crystal & space group & method & result \\
\hline
LaYS$_3$ & Cmcm, No. 63 & BLYP & cell volume 516.5 Å³; number of atoms in the cell 20 \\
Mo$_4$Te$_3$ & R$\bar{3}$m, No. 166 & PBE+D3(BJ) & conventional cell volume (hexagonal axes, Z = 3) 398.6 Å³ \\
orthorhombic perovskite YInO$_3$ & - & r2SCAN & cell volume (Z = 4) 258.6 Å³ \\
ZrNi$_3$Ge$_2$Si$_2$ & Pm, No. 6 & HSE06 & conventional cell volume 113.7 Å³; number of formula units Z 1 \\
NaCl & P6$_3$/mmc, No. 194 & PBEsol & conventional cell volume (4 atoms) 107.9 Å³ \\
Rb$_4$AuSb & C2/c, No. 15 & r2SCAN & volume of the conventional unit cell 1067 Å³; number of formula units Z 4 \\
Cs$_4$HfSnCl$_{12}$ & R$\bar{3}$m, No. 166 & PBEsol & unit cell volume (hexagonal axes) 1660 Å³; number of atoms in the cell 54 \\
cubic perovskite CsSrCl$_3$ & - & r2SCAN+rVV10 & volume of the unit cell 177.8 Å³; number of formula units Z 1; volume per atom 35.57 Å³ \\
CoAsS & P2$_1$3, No. 198 & PET-OMAD-S (machine-learned potential) & cell volume (Z = 4) 166.7 Å³ \\
Zr$_2$InC MAX phase & - & HSE06+D3 & volume of the unit cell 139.9 Å³; number of atoms in the cell 8 \\
ScGa3O6 & Cm & SevenNet-l3i5 (machine-learned potential) & unit cell volume 231.3 Å³; number of atoms in the cell 20; volume per atom 11.56 Å³ \\
HfZr5GaSb2 & Amm2 & HSE06 & unit cell volume 390.3 Å³; number of formula units Z 2 \\
BaSr$_2$Ca$_4$ & P3m1, No. 156 & PBEsol & conventional cell volume (7 atoms) 321.0 Å³ \\
SnSiO$_4$ & P2, No. 3 & PBEsol & volume of the unit cell 312.9 Å³; number of atoms in the cell 18; volume per atom 17.38 Å³ \\
Ge6Si3C & Cm & GFN1-xTB (tight binding) & volume of the unit cell 422.0 Å³; number of atoms in the cell 20 \\
Pd2AuAl & P4/mmm & PET-OMAD-S (machine-learned potential) & unit cell volume 59.14 Å³; number of formula units Z 1; volume per atom 14.79 Å³ \\